DFT results

Q: What does hybrid DFT (HSE06) give for molybdenum boride (MoB2) (#194)?
A: The unit cell volume is 107.9 Å³ and the number of atoms in the cell is 12.

Task: estimate the PET-MAD-S 1.6 (machine-learned potential) result for Ti3MoAl2 intermetallic (#123).
Answer: unit cell volume 96.52 Å³, number of formula units Z 1 and volume per atom 16.09 Å³

Task: estimate the DFT (PBEsol) result for hafnium zirconium titanium oxide (HfZrTi2O8) (#25).
Answer: unit cell volume 123.9 Å³ and number of formula units Z 1

Task: estimate the hybrid DFT (HSE06) result for Ti3Ta2NbMn3Ru3 (#35).
Answer: unit cell volume 342.0 Å³, number of atoms in the cell 24 and volume per atom 14.25 Å³

Task: estimate the DFT (PBEsol) result for magnesium zinc selenide (MgZn2Se3) (#119).
Answer: unit cell volume 283.3 Å³ and number of formula units Z 2

Q: What does Stillinger-Weber (force field) give for Cd2Hg3Se3Te2 (#160)?
A: The unit cell volume (hexagonal axes) is 907.2 Å³ and the number of formula units Z is 3.

Task: estimate the HSE12s result for Y3Sc3P2As3Sb (#8).
Answer: unit cell volume 546.9 Å³ and number of formula units Z 2

Q: What does DFT (PBEsol) give for indium gallium aluminum antimonide (In2GaAlSb4) (#160)?
A: The unit cell volume (hexagonal axes) is 762.1 Å³ and the number of atoms in the cell is 24.

Task: estimate the r2SCANh result for hafnium tin oxide (Hf2SnO6) (#14).
Answer: unit cell volume (36 atoms) 417.6 Å³

Q: What does WC give for Ba3ZnN2O (P4/mmm)?
A: The unit cell volume is 151.6 Å³ and the number of atoms in the cell is 7.

Task: estimate the DFT (PBEsol) result for Mg3CdSe4 (P-43m).
Answer: unit cell volume 213.1 Å³, number of formula units Z 1 and volume per atom 26.64 Å³

Q: What does DFT (r2SCAN) give for lanthanum tin carbide (La5Sn3C) (#193)?
A: The unit cell volume is 550.3 Å³, the number of formula units Z is 2 and the volume per atom is 30.57 Å³.

Task: estimate the DFT (r2SCAN) result for AuAg2Sn intermetallic (#12).
Answer: unit cell volume 150.9 Å³ and number of atoms in the cell 8

Q: What does PET-OMAD-S+D3(BJ) (machine-learned potential) give for Ga3Al2P3As2 (#160)?
A: The unit cell volume (hexagonal axes) is 619.3 Å³ and the number of atoms in the cell is 30.

Q: What does r2SCAN+D4 give for Se2Br (#8)?
A: The unit cell volume is 817.2 Å³ and the number of atoms in the cell is 24.

Q: What does DFT (PBE) give for CO2 (#194)?
A: The unit cell volume is 127.8 Å³, the number of formula units Z is 4 and the volume per atom is 10.65 Å³.

Q: What does DFT (PBEsol) give for BaLa3Zn2 (P4mm)?
A: The unit cell volume is 185.2 Å³ and the number of formula units Z is 1.

Task: estimate the DFT (r2SCAN) result for Na3Er3ZrS8 (R-3m).
Answer: unit cell volume (hexagonal axes, 45 atoms) 1044 Å³ and volume per atom 23.20 Å³

Task: estimate the DFT (r2SCAN) result for platinum copper silicide (Pt4Cu3Si) (#139).
Answer: unit cell volume 214.7 Å³ and number of formula units Z 2

Task: estimate the PET-OMAD-S (machine-learned potential) result for Al3AsSb2 (#156).
Answer: unit cell volume (6 atoms) 161.9 Å³

Q: What does revPBE give for tantalum niobium carbide (TaNbC2) (#187)?
A: The unit cell volume is 53.41 Å³ and the number of formula units Z is 1.

Task: estimate the revTPSS result for CsBe4As3 (P4/mmm).
Answer: unit cell volume (8 atoms) 149.0 Å³

Q: What does AM05 give for BaSrO2 (R-3m)?
A: The unit cell volume (hexagonal axes) is 229.1 Å³ and the number of formula units Z is 3.

Task: estimate the DFT (r2SCAN) result for TaIrGe (Pnma).
Answer: unit cell volume (12 atoms) 185.4 Å³ and volume per atom 15.45 Å³

Task: estimate the r2SCAN+U result for MgNi4O5 (R-3m).
Answer: unit cell volume (hexagonal axes) 275.1 Å³ and number of atoms in the cell 30

Task: estimate the EAM (force field) result for WPt intermetallic (#51).
Answer: unit cell volume 67.03 Å³ and number of atoms in the cell 4

Q: What does vdW-DF give for TiIr2 intermetallic (#65)?
A: The unit cell volume is 183.1 Å³, the number of atoms in the cell is 12 and the volume per atom is 15.26 Å³.

Task: estimate the DFT (r2SCAN) result for nickel telluride (Ni3Te2) (#63).
Answer: unit cell volume (20 atoms) 326.6 Å³ and volume per atom 16.33 Å³

Q: What does MACE-MPA-0 (machine-learned potential) give for Na4Cl3F (#221)?
A: The unit cell volume (8 atoms) is 171.0 Å³.

Q: What does PET-MAD-S 1.6 (machine-learned potential) give for PdAuAgCu intermetallic (#99)?
A: The unit cell volume (4 atoms) is 61.56 Å³.

Q: What does DFT (r2SCAN) give for hafnium niobium carbide (HfNb5C6) (#12)?
A: The unit cell volume is 274.6 Å³ and the number of atoms in the cell is 24.

Q: What does DFT (r2SCAN) give for RbNa2SbO4 (#121)?
A: The unit cell volume is 271.2 Å³ and the number of atoms in the cell is 16.